Formula & Symmetry & Method & Bulk modulus B$_0$ [GPa] \\
\hline
HfTiP & P-62m & DFT (PBEsol) & 174 \\
Cu$_6$ZnSi & P-6m2 & r2SCAN meta-GGA & 159 \\
KCrOsO$_6$ & P312 & r2SCAN meta-GGA & 56 \\
ZnTaO3 & P-1 & r2SCAN meta-GGA & 161 \\